Simulation summary

With r2SCAN with HSE06 band edges, we obtain for a v(Sr) center in Sr3GeO5 in P4/ncc (site 8f at 0.06 0.94 0.25) a free-to-bound emission linewidth at 300 K (electron capture in charge state -1) of 0.51 eV.